First-principles data

r²SCAN predicts that TaNb4 [I4/m] has a conventional cell volume of 180.3 Å³ and a number of atoms in the cell of 10.